[MACE-MPA-0 (machine-learned potential)] WIr2 (C2/m, monoclinic): volume of the unit cell (12 atoms) = 178.2 Å³
[DFT (PBEsol)] Zr2Pt (Immm, orthorhombic): volume of the unit cell (Z = 2) = 116.2 Å³
[PET-OMat-S (machine-learned potential)] Co3In2Ge (Cmmm, orthorhombic): volume of the unit cell (12 atoms) = 172.8 Å³
[MACE-MPA-0+D3(BJ) (machine-learned potential)] Ba3P2O2Se6 (P-3m1, trigonal): volume of the unit cell = 353.4 Å³, number of atoms in the cell = 13
[DFT (r2SCAN)] BaMgS2 (Pmmn, orthorhombic): volume of the unit cell = 203.5 Å³, number of atoms in the cell = 8
[r2SCAN+U+rVV10] LiMnH4P4O14 (P-1): volume of the unit cell = 249.1 Å³, number of atoms in the cell = 24
[hybrid DFT (HSE06)] ZrAu7 (Fm-3m, cubic): volume of the unit cell (32 atoms) = 579.3 Å³
[MACE-MPA-0 (machine-learned potential)] Mo3RhPt2 (P3m1, trigonal): volume of the unit cell (Z = 1) = 92.76 Å³, volume per atom = 15.46 Å³
[DFT (PBE)] ordered Hg0.5Zn0.5S (Cm, monoclinic): volume of the unit cell = 559.5 Å³, number of atoms in the cell = 24, volume per atom = 23.31 Å³
[r2SCAN+rVV10] MoSeBr (F-43m, cubic): volume of the unit cell (Z = 16) = 1051 Å³, volume per atom = 21.90 Å³
[optB88-vdW] Ti2GaN (P63/mmc, hexagonal): volume of the unit cell = 104.3 Å³, number of atoms in the cell = 8
[DFT (r2SCAN)] In4GaAlN6 (Cm): volume of the unit cell (24 atoms) = 332.3 Å³, volume per atom = 13.84 Å³
[WC] LiCa2Y3S6 (C2/m): volume of the unit cell (24 atoms) = 497.6 Å³, volume per atom = 20.74 Å³
[hybrid DFT (HSE06)] Nb3VNi4 (I4mm, tetragonal): volume of the unit cell (Z = 2) = 218.2 Å³
[MACE-MPA-0 (machine-learned potential)] gallium nitride (P63/mmc, hexagonal): volume of the unit cell (Z = 2) = 38.75 Å³, volume per atom = 9.686 Å³
[HSEsol] Cd4In2Te7 (C2, monoclinic): volume of the unit cell (Z = 2) = 895.2 Å³
[vdW-DF2] Ni2Cu2Sn3 (Amm2, orthorhombic): volume of the unit cell = 278.2 Å³, number of formula units Z = 2, volume per atom = 19.87 Å³
[MACE-MPA-0 (machine-learned potential)] Ca2SnSe3 (P-3m1, trigonal): volume of the unit cell = 164.5 Å³, number of formula units Z = 1
[LAK] 2H-SnS2 (P-3m1): volume of the unit cell (Z = 1) = 73.41 Å³
[DFT (r2SCAN)] KSbF6 (R-3): volume of the unit cell (hexagonal axes) = 351.5 Å³, number of atoms in the cell = 24, volume per atom = 14.65 Å³
[DFT (r2SCAN)] Ca2YZn4Si4 (Immm, orthorhombic): volume of the unit cell = 418.2 Å³, number of atoms in the cell = 22
[r2SCAN+D4] NbSb2O5Cl (P-1, triclinic): volume of the unit cell (18 atoms) = 283.9 Å³
[DFT (PBEsol)] Ti3NSe (Cmcm, orthorhombic): volume of the unit cell = 261.2 Å³, number of atoms in the cell = 20
[DFT (PBEsol)] NiPtCo (P3m1, trigonal) (remark: not the ground state; doubtful): volume of the unit cell = 36.86 Å³, number of atoms in the cell = 3